LDA predicts that zinc-blende ZnSe in F-43m has a unit cell volume of 171.5 Å³ and a number of atoms in the cell of 8.

r²SCAN+rVV10 gives MgZnTeS in P3m1 a unit cell volume (4 atoms) of 101.8 Å³.

PET-OMAD-S (machine-learned potential) gives KCuO in I4/mmm a cell volume V of 461.8 Å³ and a number of atoms in the cell of 24.

r²SCAN+rVV10 gives Cs₂GaSb₂ in Pnma a cell volume V of 1672 Å³, a number of formula units Z of 8 and a volume per atom of 41.81 Å³.

r2SCAN predicts that Ca2Pt2O7 in Fd-3m has a cell volume (Z = 8) of 1067 Å³ and a volume per atom of 12.12 Å³.

AM05 predicts that WMnFeGa in F-43m has a volume of the conventional unit cell (Z = 4) of 194.4 Å³.

r²SCAN+D3(BJ) gives SnS₂ in Ibam a cell volume V of 350.0 Å³ and a number of atoms in the cell of 12.

LDA gives D022 TaPd₃ a cell volume of 116.7 Å³, a number of formula units Z of 2 and a volume per atom of 14.59 Å³.

PBEsol predicts that Ta2NbN3 in P-62m has a unit cell volume of 135.0 Å³, a number of atoms in the cell of 12 and a volume per atom of 11.25 Å³.

r2SCAN predicts that KNa₂CuGe₃Si in Pmn2₁ has a unit cell volume of 387.7 Å³, a number of formula units Z of 2 and a volume per atom of 24.23 Å³.

r2SCAN predicts that CaZrPd₄P₄ in C2/m has a cell volume (Z = 2) of 321.1 Å³.

r2SCAN gives Mg₃Ir in P6₃cm a unit cell volume of 438.5 Å³ and a number of atoms in the cell of 24.

r²SCAN+rVV10 predicts that Ga7Se10 in R32 has a conventional cell volume (hexagonal axes, 102 atoms) of 2556 Å³.

r2SCAN gives Ti2WFe3 in P4/mmm (remark: doubtful) a volume of the unit cell of 80.84 Å³ and a number of formula units Z of 1.

PW91 gives CoSi₂ in I4/mmm a volume of the unit cell (6 atoms) of 73.25 Å³.

r2SCAN predicts that Ta₅Cu₄Ge₄ in I4/m has a cell volume (Z = 2) of 385.1 Å³ and a volume per atom of 14.81 Å³.

r2SCAN predicts that TiNiGe in P-6m2 has a cell volume V of 40.98 Å³ and a number of formula units Z of 1.

r²SCAN+U predicts that NiMnSc2O6 in R3 has a unit cell volume (hexagonal axes) of 314.7 Å³ and a number of atoms in the cell of 30.

r2SCAN gives Pt₆SnBi in Cmcm a volume of the conventional unit cell of 558.7 Å³ and a number of atoms in the cell of 32.

PBEsol gives In4AsSb3 in Amm2 a unit cell volume (16 atoms) of 528.4 Å³.

r2SCAN predicts that FeBe2H6 in P-31m has a volume of the unit cell (9 atoms) of 57.24 Å³ and a volume per atom of 6.360 Å³.

PBEsol predicts that Cd₂PbGeP₄ in I-4 has a volume of the conventional unit cell of 387.4 Å³, a number of atoms in the cell of 16 and a volume per atom of 24.21 Å³.

PET-OMat-S (machine-learned potential) gives Na₂LaBiTeS₃ in Pm a unit-cell volume (Z = 1) of 219.3 Å³.

PBEsol gives AgAlGeO₄ in I-4 a cell volume (Z = 2) of 198.5 Å³.

r2SCAN predicts that Ba₆Au₃Sb in P2₁/m has a unit cell volume of 849.0 Å³ and a number of formula units Z of 2.

r²SCAN+rVV10 gives Ca3NPo in Pm-3m a cell volume (Z = 1) of 117.6 Å³ and a volume per atom of 23.52 Å³.

PBEsol predicts that Pt₃AuB₄ in C222 has a volume of the conventional unit cell (Z = 2) of 220.4 Å³.

EAM (force field) gives TiW₃ in P2/m a unit cell volume of 65.36 Å³ and a number of atoms in the cell of 4.

r²SCAN+D4 gives 4Hb-TaSe2 in P63/mmc a conventional cell volume (Z = 4) of 268.9 Å³.

HSE06 predicts that SrPtGe₃ in I4mm has a unit cell volume of 205.4 Å³ and a number of formula units Z of 2.

r²SCAN+rVV10 gives Cs5PaSe5 in C2 a conventional cell volume of 929.9 Å³, a number of atoms in the cell of 22 and a volume per atom of 42.27 Å³.

PBEsol gives KBaSb in P63/mmc a conventional cell volume (Z = 2) of 224.1 Å³ and a volume per atom of 37.36 Å³.